First-principles data

Calculations on delafossite CuSmO2 with HSE06 yield a wavenumber of the most intense infrared band (HSE06) of 301 cm^-1, a HSE06 integrated intensity of the strongest infrared band of 1286 km/mol per formula unit, a summed intensity of all IR-active modes per unit volume with the HSE06 hybrid functional of 31.89 km/mol per Å³, a HSE06 intensity of the strongest IR band as a share of the total IR intensity of 61 % and a highest zone-centre vibrational wavenumber from HSE06, excluding the LO shift of 664 cm^-1.